Calculated properties

BaYGe₄N₇ [P6₃mc], conduction electrons by r2SCAN + spin-orbit coupling -> Seebeck coefficient at 300 K (doping 1e+18 per cm³) -322 μV/K, Seebeck coefficient at 300 K (doping 1e+19 per cm³) -143 μV/K, Seebeck coefficient at 300 K (doping 1e+20 per cm³) -39 μV/K
MnNi2 [Cmmm] by r2SCAN (remark: the magnetic order is undecided) -> net moment 1.62 μB per atom
HfFeAl₅ [P4/mmm], -2.4% biaxial strain in the (110) plane by r2SCAN -> lattice constant a 4.070 Å, lattice constant c 6.490 Å, density 5.707 g/cm³, mean distance to the nearest neighbour 2.513 Å, shortest distance from Al to its first shell of neighbours 2.392 Å, longest distance from Al to its first shell of neighbours 2.938 Å
Y6RuIr5 [Immm] by r2SCAN -> resistivity times mean free path along worst axis 19.7 ×10⁻¹⁶ Ω m²
BaF₄ [R-3m] by r2SCAN -> hole mass (in the ab plane) 25 m_e, hole mass (along c) 0.37 m_e
Ta₂ZnGa₂Al₃ [P-4m2] by r2SCAN -> resistivity times mean free path along worst axis 25.8 ×10⁻¹⁶ Ω m²
Ga₂MoO₆ [P4₂/mnm] by HSE06 -> computed least direct gap 2.00 eV
V₄GaSnC₂ [P-6m2] by HSE12 -> lowest optical phonon at the zone centre (negative if imaginary) 92.34 cm⁻¹
Sr₄LaIn₅ [P4/mmm] by r2SCAN -> bulk modulus 34 GPa
ErAcNpO₆ [P-31c] by r2SCAN shifted to the HSE06 gap (remark: 4f levels left out) -> onset of direct absorption at 1 per μm 3.98 eV, computed onset above band gap 0.04 eV, onset of direct absorption at 10 per μm 4.92 eV, direct absorption at 589 nm 0.00 per μm, efficiency of an ideal solar cell 0.5 μm thick by direct absorption 0.0 %
GaBiSe₂ [R-3m], on the lattice of GaBiTe2 by r2SCAN -> mean distance to the nearest neighbour 3.099 Å, mean distance from the Se site to its 6 nearest neighbours 3.148 Å
AlN/AlₓGa₁₋ₓN (x = 0.5625) heterojunction on a (0001) AlN substrate by HSE06 + spin-orbit coupling (remark: this method failed a lab check: barrier for holes) -> hole barrier from the first layer into the second -0.355 eV
Sr4AlSn3 [Pmm2] by r2SCAN -> bulk modulus 36 GPa
Ca₃Ga₂Sb₄ [C2/c] by r2SCAN+rVV10 -> electrons per atom (filled shells, Ga 4s) 1.1, band centre from the valence band top (filled shells, Ga 4s) -7.65 eV, electrons per atom (filled shells, Ga 4p) 2.1, electrons per atom (filled shells, Sb 5s) 1.6, band centre from the valence band top (filled shells, Sb 5s) -9.58 eV, electrons per atom (filled shells, Sb 5p) 4.2
SrPtIn [Pnma] by r2SCAN -> elastic constant (C11) 102 GPa, elastic constant (C12) 52.3 GPa, elastic constant (C13) 48.5 GPa, elastic constant (C22) 98.0 GPa, elastic constant (C23) 64.5 GPa, elastic constant (C33) 106 GPa
La₂FeNiO₆ [R-3] by r2SCAN (remark: doubtful) -> lowest optical phonon at the zone centre (negative if imaginary) 37.76 cm⁻¹
SrCo₂B₂N [I4/mmm], at 5 GPa by r2SCAN -> lowest optical phonon at the zone centre (negative if imaginary) 166.2 cm⁻¹
C₂H₃F₂NO [P2₁/c] by r2SCAN+rVV10 -> bulk modulus 19 GPa
LiBaB₃S₆ [Cc] by r2SCAN -> energy above hull 0.0 meV/atom, cohesive energy 4.70 eV/atom, density 2.47 g/cm³
NaBiTeS [R3m] by r2SCAN+rVV10 -> energy above hull 20 meV/atom, cohesive energy 3.06 eV/atom, density 5.87 g/cm³, formation energy with spin-orbit coupling -0.675 eV/atom
Sr₄RuO₆ [R-3c] by r2SCAN -> mean spins with what they induce (Ru) 2 μB
Na₂BiScS₄ [P2/m] by r2SCAN -> energy above hull 19 meV/atom, cohesive energy 3.96 eV/atom, density 4.03 g/cm³, formation energy with spin-orbit coupling -1.383 eV/atom
MnCo₂GaC [P4/mmm] by r2SCAN -> colour CIELAB (L*) 74, colour CIELAB (a*) -2, colour CIELAB (b*) 5, colour CIELAB (C*) 6
Zr₂Au [I4/mmm] by r2SCAN (remark: metallic, and in good metals electrons carry most of the heat) -> bulk over shear modulus 2.70, longitudinal sound speed 4.38 km/s, transverse sound speed 2.18 km/s, mean sound speed 2.45 km/s, Debye temperature 264 K, minimum lattice thermal conductivity 0.64 W/(m K)